Q: What does r2SCAN give for BaAg$_{4}$Zn (#187)?
A: The magnetic moment is 0.00 μB/formula unit.

Task: estimate the r2SCAN result for ScPd (#62).
Answer: net moment per formula unit 0.00 μB

Task: estimate the r2SCAN result for HfReIr$_{2}$Co$_{2}$Al$_{2}$ (#115) (remark: another spin order may be lower).
Answer: net moment per formula unit 2.21 μB

Task: estimate the PBE result for V3Mn3Pb2 (Pm) (remark: doubtful; another spin order may be lower).
Answer: magnetic moment per formula unit 4.16 μB

Task: estimate the r2SCAN result for WCo$_{3}$ (#139) (remark: other calculations of this phase find no net moment).
Answer: magnetic moment 1.62 μB/formula unit

Q: What does r2SCAN give for Y$_{3}$BiO$_{3}$ (#12)?
A: The net magnetic moment is 0.00 μB per formula unit.

Q: What does PBEsol give for MnCoPdNi$_{5}$ (#123) (remark: another spin order may be lower)?
A: The total magnetic moment is 8.83 μB per formula unit.

Task: estimate the r2SCAN+rVV10 result for Rb4CrAsP2 (I4/m).
Answer: magnetic moment 2.0 μB per formula unit

Task: estimate the r2SCAN result for Ag$_{3}$CoO$_{3}$ (#136).
Answer: magnetic moment 0.00 μB/formula unit

Q: What does PBEsol give for PuSb (P4/mmm) (remark: other calculations of this phase find no net moment)?
A: The total magnetic moment is 5.81 μB per formula unit.

Q: What does r2SCAN+rVV10 give for CsAgZrTe$_{2}$S (#11)?
A: The magnetic moment is 0.00 μB per formula unit.

Task: estimate the HSE06 result for MgWC2 (I-42d).
Answer: net magnetic moment 0.00 μB/formula unit

Q: What does PBEsol+SOC give for C$_{7}$H$_{7}$Cl$_{2}$CuN$_{7}$ (#2)?
A: The magnetic moment per formula unit is 1.00 μB.

Task: estimate the r2SCAN result for chromium(II,III) oxide (#141).
Answer: magnetic moment 0.00 μB/formula unit

Task: estimate the r2SCAN+rVV10 result for SrBiSb (#11).
Answer: net moment per formula unit 0.00 μB

Q: What does r2SCAN+U give for Na$_{2}$GaCrF$_{8}$ (#65)?
A: The net moment per formula unit is 3.0 μB.

Task: estimate the r2SCAN result for LiCu$_{2}$O$_{3}$ (#59).
Answer: total magnetic moment per formula unit 0.00 Bohr magnetons

Task: estimate the r2SCAN result for Ba$_{3}$IrO$_{6}$ (#128).
Answer: magnetic moment per formula unit 0.00 μB

Task: estimate the r2SCAN+U result for CuFeRu$_{2}$O$_{6}$ (#12) (remark: the magnetic order is undecided).
Answer: total magnetic moment 0.13 μB/formula unit

Q: What does r2SCAN+U give for 2H-BaNiO3 (P63/mmc)?
A: The magnetic moment is 0.00 μB per formula unit.

Task: estimate the PBEsol result for TiTa2NbCo8 (P3m1) (remark: doubtful; another spin order may be lower).
Answer: magnetic moment per formula unit 2.64 μB

Q: What does r2SCAN give for Ti$_{47}$RuBeGe$_{47}$ (#6)?
A: The total magnetic moment per formula unit is 0.00 Bohr magnetons.

Task: estimate the r2SCAN+rVV10 result for ZrOSe (Pnma).
Answer: total magnetic moment per formula unit 0.00 μB

Q: What does r2SCAN give for La3Cu3BiAs3 (R3c)?
A: The total spin moment is 0.00 μB/formula unit.

Task: estimate the r2SCAN result for Mn$_{2}$CoB$_{2}$ (#127).
Answer: net magnetic moment 6.94 μB per formula unit

Q: What does LDA give for TaCo$_{2}$Ga (#225)?
A: The total spin moment per formula unit is 1.37 μB.

Q: What does rev-vdW-DF2 give for BaMgCdSb2 (Pnma)?
A: The total magnetic moment is 0.00 μB/formula unit.

Task: estimate the revPBE result for Mn$_{2}$SO$_{4}$ (#13) (remark: another spin order may be lower).
Answer: net magnetic moment 9.99 μB per formula unit

Task: estimate the PBE result for sodium hydroxide (#36).
Answer: total spin moment 0.00 μB/formula unit

Q: What does r2SCAN+rVV10 give for BaPdAs (#187)?
A: The magnetic moment per formula unit is 0.00 μB.

Q: What does r2SCAN+rVV10 give for TaRhCo$_{4}$ (#216)?
A: The magnetic moment is 7.12 μB per formula unit.

Task: estimate the r2SCAN result for Sc3ZrC3O (Pm-3m).
Answer: total magnetic moment 0.00 μB per formula unit